crystal & symmetry & functional & heat of formation [eV atom⁻¹] \\
\hline
zircon-type CrYO$_4$ & - & r²SCAN+U & -2.79 \\
CsInI₄ & P2₁/c & r²SCAN+rVV10 & -1.06 \\
ScAgRbBr$_5$ & C2/c & r²SCAN+rVV10 & -1.56 \\
Fe$_4$O$_3$F$_5$ & Pc & r²SCAN+U & -2.16 \\